First-principles data

r2SCAN+rVV10 predicts that Ba3Ca3As4P2 in P-62m has a formation energy relative to the convex hull of 65 meV atom⁻¹, an energy of cohesion of 3.95 eV per atom and a crystal density of 4.09 g/cc.